Simulation summary

RhIr4Al5 (P4/mmm) by PET-OMat-S (machine-learned potential) => volume of the conventional unit cell 136.5 Å³, number of atoms in the cell 10, volume per atom 13.65 Å³
Gd3GaC (Pm-3m) by MACE-MPA-0 (machine-learned potential) => volume of the conventional unit cell (5 atoms) 117.8 Å³